Computed values

| compound | space group | theory | result |
|---|---|---|---|
| HfZrC2 | R-3m | DFT-r2SCAN | volume-specific absorption cross-section σ_abs/V of a small sphere in H₂O (400–700 nm) 16 μm²/μm³; volume-specific absorption cross-section σ_abs/V of a small sphere in H₂O (700–1350 nm) 6.7 μm²/μm³ |
| Ca2Au6In | P-3m1 | DFT-r2SCAN | CIELAB lightness L* 88; CIELAB red-green coordinate a* -1; CIELAB b* 5; C*ab 6 |
| Ca3F7 | C2/m | DFT-HSE06 | computed direct gap Eg^dir 3.21 eV |
| Pt2GeBi3 | Pm | r²SCAN+rVV10 | Fermi-level density of states 0.29 per eV per atom |